{"formula": "La3Ni2Ge2", "sg": "Immm", "xc": "DFT-r2SCAN", "volume of the unit cell (Z = 2) [Å³]": 331.9}
{"formula": "ZnScInTe3", "sg": "Cmcm", "xc": "r2SCAN+rVV10", "conventional cell volume (Z = 4) [Å³]": 689.5}